With r2SCAN, we obtain for V2Co3Pt3 (Pmmm) a N(E_F) with SOC of 0.70 per eV per atom and an E_coh (SOC) of 5.16 eV atom⁻¹.
Calculations on LiGaO2 (P41212) with a calculation of effective masses (r²SCAN on HSE06's structure, without spin-orbit coupling) yield an energy of the lowest opposite-spin conduction state above the conduction band minimum of 0.00 eV, a splitting between the lowest and next conduction bands at the conduction band minimum of 3.57 eV, a smallest energy separation to the next band among states near the valence band maximum of 0.00 eV, a m_h* along the lightest direction of 2.20 m₀, an effective hole mass m_h* along the direction of largest mass of 4.31 m₀ and an abs(E_v↑ − E_v↓) of 0.00 eV.
Calculations on Sr3Al2TiO8 (P-3m1, trigonal) with r2SCAN yield a ΔE_f of -3.26 eV atom⁻¹.
Calculations on C17H19NO2 (P2_1, monoclinic) with r²SCAN+rVV10 yield a shear modulus G of 5.8 GPa, a Young's modulus of 15.0 GPa, a Poisson's coefficient ν of 0.29, a calculated density of 1.38 g cm⁻³, a hydrostatic bulk modulus of 11.9 GPa and a universal anisotropy index A^U of 1.0.
With r2SCAN, we obtain for ordered In0.6Al0.4Sb (C2/m, monoclinic) a calculated density of 6.352 g cm⁻³, a mean NN distance of 2.911 Å, an a-axis lattice constant of 13.92 Å, a unit cell dimension b of 4.183 Å, a lattice parameter c of 10.44 Å and a β (conventional cell) of 120.0 degrees.
With r²SCAN+rVV10, we obtain for Ge2TeS2 (Cc, monoclinic) a principal EFG component V_zz at the Te site of -68.8 ×10²¹ V/m² and an asymmetry parameter of the electric field gradient at Te of 0.47.
Calculations on Mn2PtAl (Cmcm) with r2SCAN yield a volume of 14.4 Å3/atom.
Calculations on Y6SnGe2Te3 (C2/m, monoclinic) with r²SCAN+rVV10 yield a mean imaginary dielectric constant ε₂ due to interband transitions at wavelengths of 800 to 2500 nm of 12.
Calculations on Gd2Ru2Ir3B4 (Fmmm, orthorhombic) with r2SCAN yield a Gd 5d partial density of states at the Fermi level per eV per Gd atom of 0.34, a Gd 4f partial density of states at the Fermi level per eV per Gd atom of 0.024, a Ru 4d partial density of states at the Fermi level per eV per Ru atom of 1.13, an Ir 5d partial density of states at the Fermi level per eV per Ir atom of 0.30 and a B 2p partial density of states at the Fermi level per eV per B atom of 0.22.
With EAM (force field), we obtain for Co4Fe4PdPt3Ni4 (C2/m) a volume of 11.9 Å3/atom.
With PBEsol0+SOC, we obtain for Sr2ScTaO6 (I4/m, tetragonal) a theoretical minimum direct band gap of 5.771 eV.
Calculations on Ba3NiRu2O9 (P-3m1) with r²SCAN+U yield an elastic constant C11 of 271 GPa, an elastic constant C12 of 96.1 GPa, an elastic constant C13 of 87.5 GPa, an elastic constant C33 of 282 GPa, an elastic constant C44 of 77.5 GPa and an elastic constant C14 of 12.2 GPa.
With PBEsol+DMFT, we obtain for Pb2NbTaO6 (P4/mmm, tetragonal) a highest long-lived on-site d-electron moment in the paramagnetic (PM) phase of 0.252 μB, an instantaneous d-shell moment (maximum over sites) of 1.522 μB and a quasiparticle mass renormalization of 1.163.
With HSE06+D3, we obtain for Ge2Te3 (R-3, rhombohedral) a ΔE_f of 0.00 eV atom⁻¹.
Calculations on V2Fe3Pt4 (C2/m) with r2SCAN yield a volume of 13.9 Å3/atom.
Calculations on C18H18Br2O10 (P-1, triclinic) with r²SCAN+rVV10 yield an energy above the convex hull of 218 meV per atom, a cohesive energy of 4.87 eV atom⁻¹ and a calculated density of 1.95 g cm⁻³.
Calculations on Ba4LuSbO8 (Cmmm, orthorhombic) with r2SCAN yield an n-type DOS effective mass of 0.57 m₀, a 300 K effective density of conduction-band states N_C of 1.1e+19 cm^-3, a splitting between the lowest and second-lowest conduction bands of 0.60 eV, a hole eff. mass of 4.7 m₀, a m_dh* of 5.0 m₀ and a valence band effective density of states N_v at 300 K of 2.8e+20 cm^-3.
Calculations on interstitial Mo in cubic Sc2O3 (Ia-3) with DD-RSH-CAM (remark: further charges may be stable) yield a zero-phonon line for hole capture in charge state +2 of 3.86 eV, a Franck–Condon shift for hole capture at charge +2 of 1.01 eV, a PL peak position for radiative hole capture by the +2 charge state of 2.86 eV and a PL band width W(300 K) for hole capture by the +2 state of 0.66 eV.
Calculations on Nd2MgNi2 (201) (P4/mbm, tetragonal) (spin polarisation off) with r2SCAN yield a surface formation energy of 1.04 J/m^2.
Calculations on Bi4O3(BO3)2 (P2_1/c, monoclinic) with r2SCAN yield an elastic constant C46 of -0.4 GPa.
With PBE0, we obtain for CsSbSe2 (P2_1/c, monoclinic) a theoretical smallest valence-to-conduction band separation at the same k-point of 2.83 eV.
Calculations on ordered Zr0.5Ti0.5Mn2 (R3m, rhombohedral) with r2SCAN yield a net magnetic moment μ of 0.66 μB per atom.
Calculations on La3AlVSe7 (P6_3, hexagonal) with r²SCAN+rVV10 and HSE06 (remark: signs depend on the cell's orientation) yield a piezoelectric stress constant (e14) of -0.06 C m⁻², a piezoelectric stress constant (e15) of 0.14 C m⁻², a piezoelectric stress constant (e31) of 0.24 C m⁻² and a piezoelectric stress constant (e33) of -1.19 C m⁻².
Calculations on Cu2InGaSe4 (I-4, tetragonal) with PBEsol yield a K_0 of 66 GPa.